Simulation summary

Q: What does r²SCAN with HSE06 band edges give for Sb on P's site in Ga2SbP (space group I-42d) (in the growth that favours it most)?
A: The defect formation energy of the 0 charge state for EF at the valence band edge is 0.21 eV.

Q: What does r²SCAN with HSE06 band edges give for the point defect V_Pd in Ba₂CaPd₃O₆ (space group Fmmm) (defect on 16n (0.16, 0, 0.15), at its most favourable allowed chemical potentials) (remark: further charges may be stable)?
A: The defect formation energy of the -1 charge state for EF at the valence band edge is 2.57 eV and the defect formation energy of the -2 charge state for EF at the valence band edge is 3.31 eV.

Task: estimate the r²SCAN with HSE06 band edges result for the point defect Hᵢ in TiSn₂O₄ (space group P4₂/mbc) (under the most favorable growth conditions for the defect).
Answer: defect formation energy of the -1 charge state for EF at the valence band edge 3.38 eV

Task: estimate the r²SCAN with HSE06 band edges result for the point defect Al_Mg in BaMg₃(CO₃)₄ (space group R32) (under the most favorable growth conditions for the defect) (remark: further charges may be stable).
Answer: defect formation energy of the +1 charge state for EF at the valence band edge -2.15 eV

Q: What does r²SCAN+rVV10 with HSE06 band edges give for the point defect V_Ge in germanous oxide (space group Pca2₁) (under the most favorable growth conditions for the defect) (remark: further charges may be stable)?
A: The defect formation energy of the -2 charge state for EF at the valence band edge is 3.41 eV.

Task: estimate the r²SCAN with HSE06 band edges result for interstitial H in K2Pb(OH)6 (space group R-3) (in equilibrium with the phases into which the crystal would decompose).
Answer: defect formation energy of the +1 charge state for EF at the valence band edge -1.76 eV and defect formation energy of the -1 charge state for EF at the valence band edge 4.32 eV

Q: What does r²SCAN+rVV10 with HSE06 band edges give for the point defect Si_Cu in Cu₂SiTe₃ (space group Cc) (lattice site 4a (0.01 0.25 0.5), growth environment most favourable for its incorporation)?
A: The defect formation energy of the +3 charge state for EF at the valence band edge is 2.10 eV, the defect formation energy of the +2 charge state for EF at the valence band edge is 2.09 eV, the defect formation energy of the +1 charge state for EF at the valence band edge is 1.71 eV, the defect formation energy of the 0 charge state for EF at the valence band edge is 2.33 eV and the defect formation energy of the -1 charge state for EF at the valence band edge is 3.02 eV.

Q: What does r²SCAN with HSE06 band edges give for the point defect V_Ga in CuPt-ordered GaAs₀.₅P₀.₅ (lattice site 3a (0 0 0), growth environment most favourable for its incorporation) (remark: further charges may be stable)?
A: The defect formation energy of the -3 charge state for EF at the valence band edge is 5.04 eV.

Q: What does r²SCAN with HSE06 band edges give for the point defect N_O in Ba₃Ti₂O₇ (space group Fmm2) (Wyck. 16e, frac. coords 0.24 0.09 0.27, defect's lowest-energy growth limit)?
A: The defect formation energy of the 0 charge state for EF at the valence band edge is 2.04 eV and the defect formation energy of the -1 charge state for EF at the valence band edge is 3.78 eV.

Task: estimate the r²SCAN+rVV10 with HSE06 band edges result for the point defect Zn_Cd in ordered Cd₀.₅Zn₀.₅Te (space group Cm) (lattice site 2a (0 0 0), growth environment most favourable for its incorporation).
Answer: defect formation energy of the 0 charge state for EF at the valence band edge 0.03 eV

Task: estimate the r²SCAN+rVV10 with HSE06 band edges result for the point defect Li_Cd in ordered Cd₀.₂₅Zn₀.₇₅Te (space group P4̄3m) (under the most favorable growth conditions for the defect).
Answer: defect formation energy of the +1 charge state for EF at the valence band edge 1.43 eV, defect formation energy of the 0 charge state for EF at the valence band edge 0.84 eV and defect formation energy of the -1 charge state for EF at the valence band edge 0.92 eV

Task: estimate the r²SCAN+rVV10 with HSE06 band edges result for the point defect N_S in Cu₂CdGeTe₃S (space group Cm) (under the most favorable growth conditions for the defect).
Answer: defect formation energy of the 0 charge state for EF at the valence band edge 2.68 eV and defect formation energy of the -1 charge state for EF at the valence band edge 2.71 eV

Q: What does r²SCAN with HSE06 band edges give for the point defect N_O in beta-zinc(II) oxalate (Wyck. 4e, frac. coords 0.2 0.2 0.82, defect's lowest-energy growth limit) (remark: further charges may be stable)?
A: The defect formation energy of the 0 charge state for EF at the valence band edge is 3.21 eV and the defect formation energy of the -1 charge state for EF at the valence band edge is 5.05 eV.

Task: estimate the r²SCAN with HSE06 band edges result for the point defect Moᵢ in Mg₃MoN₄ (space group Pmn2₁) (Δμ from equilibrium with the host's decomposition products) (remark: further charges may be stable).
Answer: defect formation energy of the +3 charge state for EF at the valence band edge -0.43 eV, defect formation energy of the +2 charge state for EF at the valence band edge 0.94 eV and defect formation energy of the +1 charge state for EF at the valence band edge 3.51 eV

Task: estimate the r²SCAN with HSE06 band edges result for the point defect As_Sb in Pa₃Rh₃Sb₄ (space group I4̄3d) (under the most favorable growth conditions for the defect).
Answer: defect formation energy of the 0 charge state for EF at the valence band edge 0.17 eV

Task: estimate the r²SCAN+rVV10 with HSE06 band edges result for the point defect Al_Sb in antimony(III) sulfide (space group P1̄) (most favourable growth environment for this defect, position 2i, (x, y, z) = (0.42, 0.7, 0.66)) (remark: further charges may be stable).
Answer: defect formation energy of the 0 charge state for EF at the valence band edge 1.73 eV, defect formation energy of the -1 charge state for EF at the valence band edge 3.22 eV and defect formation energy of the -2 charge state for EF at the valence band edge 5.45 eV